Within DFT (PBE), orthorhombic ZnScGe (space group Pnma, orthorhombic) is found to have a density of 5.73 g/cm³, an energy above competing phases of 0 meV/atom, a cohesive energy of 3.54 eV/atom and a states at Fermi level of 0.67 per eV per atom.

hexagonal ZnKAs (space group P-6m2, hexagonal) was studied in WC (remark: doubtful: the gap is so narrow that the bands may be inverted), where its hole mass (harmonic mean over directions) equals 0.150 m_e.

Within DFT (r2SCAN), hexagonal Be4MoC3 (space group P6_3/mmc, hexagonal) is found to have a density of 4.62 g/cm³, an energy above competing phases of 0 meV/atom and a cohesive energy of 5.72 eV/atom.

Within HSE (25% exact exchange in Si, 33% in Ge) defect energies in mass action, Si grown at 1000 °C and doped with Ga to 10^18.9 cm⁻³ (remark: an upper limit) is found to have a log10 of the compensating charge per cm³ of 12.

Within r2SCAN+rVV10, orthorhombic FeRbTe2 (space group Cccm, orthorhombic) is found to have an energy above competing phases of 20 meV/atom.

Within r2SCAN+rVV10 with independent particles and HSE06's gap, where absorption reaches 1 per μm, monoclinic NaTiO5P (space group Cc, monoclinic) (remark: by direct transitions alone, 0.03 eV above the indirect gap) is found to have a photon energy at which absorption reaches 1 per μm of 4.85 eV.

hexagonal CeRaN2 (space group P6_3/mmc, hexagonal) was studied in DFT (r2SCAN), where its share of the lattice thermal conductivity that is tunnelling between modes at 300 K by the Boltzmann equation in r2SCAN equals 16 %, its ratio of the lattice thermal conductivity in r2SCAN at 300 K in the best direction to that in the worst equals 1.1, its lattice thermal conductivity in r2SCAN at 300 K in the worst direction equals 1.93 W/(m K), its mean width of the phonons, as a share of their frequency, in r2SCAN at 300 K equals 7.8 %, its lattice thermal conductivity in its best direction at 300 K by the Boltzmann equation in r2SCAN equals 2.10 W/(m K) and its free path beyond which half of the heat is carried at 300 K by the Boltzmann equation in r2SCAN equals 4.6 nm.

orthorhombic InNaS2 (space group Pmc2_1, orthorhombic) was studied in HSE06+D3, where its energy of formation equals -1.0 eV per atom.

tetragonal Cu2KS2 (space group I4/mmm, tetragonal) (wavelength: 1494, thickness: 10) was studied in r2SCAN+rVV10, from the optical spectrum, where its plasma energy of the free electrons equals 2.60 eV.

Within DFT (PBEsol), 1T-PdTe2 (-1.2% (0001) biaxial strain) is found to have a strain normal to the (0001) plane of 1.433 %.

Within optB86b-vdW, rhombohedral ErLiTe2 (space group R-3m, rhombohedral) is found to have a volume of 28 Å³ per atom.

Within PW91, ScInAlN3 (space group P3m1) is found to have a theoretical band gap of 1.7 eV.

Within DFT (PBE), monoclinic MnRb2Cl4 (space group P2_1/m, monoclinic) is found to have a net moment of 0.0 μB per atom.

CaPtBi (space group F-43m) was studied in r2SCAN+rVV10, where its net moment equals 0.0 μB per atom.

Al3P2N (space group Cmc21) was studied in DFT (PBEsol), where its density equals 2.660 g/cm³, its mean distance to the nearest neighbour equals 2.067 Å, its lattice constant a equals 10.88 Å, its lattice constant b equals 6.203 Å, its lattice constant c equals 5.805 Å and its mean distance from N to its 4 nearest neighbours equals 1.926 Å.

Within DFT (PBE), tetragonal SnSi4C5 (space group I-4m2, tetragonal) ((001) biaxial strain, ε_∥ = +1.5%, ε_⊥ = 0) (remark: without LO-TO splitting) is found to have a top optical phonon of 830 cm⁻¹.

Within DFT (PBEsol), rhombohedral MgGeN2 (space group R-3m, rhombohedral) is found to have a lowest optical phonon at the zone centre (negative if imaginary) of 213.2 cm⁻¹, a mean electronic relative permittivity of 6.300, a long-wavelength refractive index (mean over directions) of 2.510 and a birefringence (extraordinary less ordinary index) of -0.199.

A 2D form of Pb3GeI8 was studied in PBE+D3, where its electron affinity equals 3.8 eV.

Within GW (G₀W₀@PBE), trigonal AlGa2PAs2 (space group P3m1, trigonal) (-0.75% (11-20) biaxial strain) is found to have a theoretical smallest direct gap of 1.650 eV.

cubic AlSb (space group F-43m, cubic) (pressure: 6 GPa) was studied in DFT (PBEsol), where its bulk modulus equals 79 GPa. In experiments on AlSb (zincblende, F-43m) at ambient pressure, the bulk modulus is 58.2 GPa.

orthorhombic SrB2C6 (space group Fmm2, orthorhombic) was studied in PBEsol, at 300 K with vibrations, where its volume at 300 K with vibrations by PBEsol equals 12.40 Å³ per atom.

orthorhombic TiMgSr3N4 (space group Pnna, orthorhombic) was studied in r2SCAN with independent particles and HSE06's gap, where its electronic permittivity by independent particles equals 5.26, its Abbe number equals 12.9, its spread of the onset of absorption between polarisations equals 0.49 eV, its limiting solar efficiency of a film 500 nm thick equals 3.7 % and its absorption coefficient at 589 nm equals 0.00 per μm.

rhombohedral ZnGeN2 (space group R-3m, rhombohedral) (+1.2% (0001) biaxial strain) was studied in DFT (PBEsol), where its strain normal to the (0001) plane equals -0.538 %.

Within rev-vdW-DF2, CsKSn2P2 (space group P63/mmc) is found to have a net moment of 0.0 μB per atom.